First-principles data

Al$_{0.5}$Ga$_{0.5}$As/In$_{0.1875}$Al$_{0.0625}$Ga$_{0.75}$As$_{0.375}$P$_{0.625}$ (substrate: GaAs(001))
functional: HSE06 with spin–orbit coupling
conduction band offset ΔE$_{c}$ (positive if lower in Al$_{0.5}$Ga$_{0.5}$As): -0.152 eV
valence band offset ΔE$_{v}$ (positive if lower in In$_{0.1875}$Al$_{0.0625}$Ga$_{0.75}$As$_{0.375}$P$_{0.625}$): -0.0211 eV
calculated E$_{g}$(Al$_{0.5}$Ga$_{0.5}$As): 1.96 eV
calculated E$_{g}$(In$_{0.1875}$Al$_{0.0625}$Ga$_{0.75}$As$_{0.375}$P$_{0.625}$): 1.78 eV

Hg$_{0.3125}$Mg$_{0.6875}$Te/Cd$_{0.8125}$Mg$_{0.1875}$Te (substrate: CdTe(001))
functional: HSE06 with spin–orbit coupling
conduction band offset ΔE$_{c}$ (positive if lower in Hg$_{0.3125}$Mg$_{0.6875}$Te): 0.090 eV
valence band offset ΔE$_{v}$ (positive if lower in Cd$_{0.8125}$Mg$_{0.1875}$Te): -0.104 eV
calculated E$_{g}$(Hg$_{0.3125}$Mg$_{0.6875}$Te): 1.568 eV
calculated E$_{g}$(Cd$_{0.8125}$Mg$_{0.1875}$Te): 1.555 eV